- As2O5 (space group P41212): r2SCAN with HSE06 band edges (remark: only lower bounds) p-type doping limit above the VBM 1.54 eV, depth of the n-type pinning level below EC -1.01 eV
- magnesium orthotellurate (Mg₃TeO₆) (space group R3): r2SCAN with HSE06 band edges p-type doping limit above the VBM 1.35 eV
- Ba3Si4P6 (space group P21/m): r2SCAN with HSE06 band edges p-type doping limit above the VBM -0.19 eV, depth of the n-type pinning level below EC -0.29 eV
- Na₃SmBr₆ (space group R3̄): r2SCAN+rVV10 with HSE06 band edges p-type doping limit above the VBM 1.18 eV, depth of the n-type pinning level below EC 0.88 eV
- MgMo3S4 (space group P-1): r2SCAN with HSE06 band edges p-type doping limit above the VBM 0.04 eV, depth of the n-type pinning level below EC 1.19 eV
- ordered CdTe₀.₂₅Se₀.₂₅S₀.₅ (space group I4̄2m): r2SCAN+rVV10 with HSE06 band edges p-type doping limit above the VBM -0.06 eV, depth of the n-type pinning level below EC -0.75 eV
- CsHoCdTe3 (space group Cmcm): r2SCAN+rVV10 with HSE06 band edges p-type doping limit above the VBM -0.31 eV, depth of the n-type pinning level below EC 0.44 eV